Simulation summary

Q: What does DFT (r2SCAN) give for hafnium dodecaboride (Fm-3m)?
A: The bulk modulus is 243 GPa.

Task: estimate the DFT (r2SCAN) result for half-Heusler VCoSn (F-43m).
Answer: bulk modulus 163 GPa

Q: What does DFT (r2SCAN) give for Co$_5$Fe$_3$ (P4/mmm)?
A: The bulk modulus is 199 GPa.

Task: estimate the DFT (r2SCAN) result for Ga$_2$Zn$_2$MgY (P-3m1).
Answer: bulk modulus 74 GPa